Simulation summary

Within r2SCAN+U+rVV10, Cl6K3NaV (space group R-3c, rhombohedral) is found to have a volume per atom of 25 Å³ per atom.